Calculated properties

MACE-MPA-0 (machine-learned potential) gives orthorhombic perovskite barium metaplumbate a unit cell volume (20 atoms) of 328.3 Å³ and a volume per atom of 16.42 Å³.
DFT (r2SCAN) predicts that Be₁₀Si₃O₁₆ in P4̄ has a unit cell volume of 232.3 Å³ and a number of atoms in the cell of 29.
DFT-PBEsol gives Ti₂AlC MAX phase a volume of the unit cell (8 atoms) of 109.0 Å³ and a volume per atom of 13.63 Å³.
EAM (force field) gives Pt2AuAl in P4/mmm a conventional cell volume of 62.21 Å³, a number of atoms in the cell of 4 and a volume per atom of 15.55 Å³.
MACE-MPA-0 (machine-learned potential) gives Ta₇Ni in I4/mmm a cell volume of 275.9 Å³ and a number of atoms in the cell of 16.
DFT-PBEsol predicts that Cs₂InBiF₆ in Fm3̄m has a unit cell volume of 914.0 Å³, a number of formula units Z of 4 and a volume per atom of 22.85 Å³.
r2SCAN+rVV10 predicts that Ca2Ta2O6F in Fd-3m has a cell volume (Z = 8) of 1092 Å³.
DFT (r2SCAN) predicts that SrBe₂Sb₂ in P3̄m1 has a unit cell volume of 119.0 Å³, a number of atoms in the cell of 5 and a volume per atom of 23.80 Å³.
HISS predicts that Cd₆Te₅Se in Cm has a volume of the unit cell (Z = 2) of 808.0 Å³ and a volume per atom of 33.66 Å³.
hybrid DFT (HSE06) gives Sn₂Si₃Se₆ in C2 a volume of the conventional unit cell of 534.6 Å³ and a number of atoms in the cell of 22.
DFT (r2SCAN) gives CrB-type LaGa a conventional cell volume (Z = 4) of 224.3 Å³ and a volume per atom of 28.04 Å³.
DFT (r2SCAN) gives CdMg₃O₄ in P4̄m2 a cell volume V of 102.9 Å³ and a number of formula units Z of 1.
r2SCAN+rVV10 gives NiCoSnS₄ in Pnma a volume of the unit cell of 454.7 Å³ and a number of formula units Z of 4.
DFT (LDA) predicts that PdNiSi₂ in P2₁ has a unit cell volume of 98.85 Å³ and a number of atoms in the cell of 8.
DFT (r2SCAN) gives BaSrZr₂O₆ in Fm3̄m a unit-cell volume (40 atoms) of 584.0 Å³.
r2SCAN+rVV10 gives cubic barium ruthenate a unit cell volume (5 atoms) of 65.24 Å³.
Stillinger-Weber (force field) predicts that ordered Cd₀.₅Zn₀.₅S in R3m has a unit cell volume (hexagonal axes) of 531.5 Å³, a number of atoms in the cell of 24 and a volume per atom of 22.14 Å³.
DFT (r2SCAN) gives Ag₂ZnPbS₂Te₂ in Fmm2 a unit cell volume (32 atoms) of 884.9 Å³.
MACE-MPA-0 (machine-learned potential) predicts that Ca₃VN₃ in Cmcm has a volume of the unit cell (28 atoms) of 448.8 Å³ and a volume per atom of 16.03 Å³.
rVV10 gives CaMgBiI in R3̄m a volume of the conventional unit cell (hexagonal axes) of 835.1 Å³ and a number of formula units Z of 6.
SCAN+rVV10 predicts that Ru₂B₃ in P6₃/mmc has a unit cell volume (10 atoms) of 92.60 Å³.
DFT (r2SCAN) gives Na₄MgMo₃O₁₂ in Ia3̄ a cell volume V of 2157 Å³ and a number of atoms in the cell of 160.
PET-OMat-S (machine-learned potential) gives InGa₂Al₃AsP₅ in Cm a unit-cell volume (Z = 2) of 532.2 Å³.
DFT (r2SCAN) predicts that Y3CuSnS7 in P63 has a volume of the conventional unit cell of 513.1 Å³ and a number of formula units Z of 2.
DFT (r2SCAN) gives CoBeSi in Cmcm a conventional cell volume of 117.6 Å³, a number of atoms in the cell of 12 and a volume per atom of 9.800 Å³.
DFT (r2SCAN) gives Mg₅Rh₄Ga₂ in P1̄ a volume of the unit cell (Z = 1) of 177.0 Å³ and a volume per atom of 16.09 Å³.
r2SCAN+U gives Fe3V2O8(AsO4) in Cmcm a cell volume V of 852.5 Å³ and a number of atoms in the cell of 72.
MACE-MPA-0 (machine-learned potential) predicts that Hg5S4Se in R3m has a cell volume V (hexagonal axes) of 836.6 Å³ and a number of atoms in the cell of 30.
DFT (r2SCAN) predicts that Sr₃OTe₂ in Pnma has a cell volume V of 757.2 Å³ and a number of formula units Z of 4.
DFT (r2SCAN) predicts that La₄O₄(O₂)F₂ in Cmm2 has a unit cell volume (Z = 2) of 400.3 Å³.
DFT (r2SCAN) predicts that SrMgAu₂Zn₂ in P3̄m1 has a cell volume V of 126.4 Å³ and a number of atoms in the cell of 6.
PET-MAD-S 1.6+D3(BJ) (machine-learned potential) gives nickel dioxide (NiO₂) in P6₃mc a cell volume V (Z = 2) of 59.48 Å³.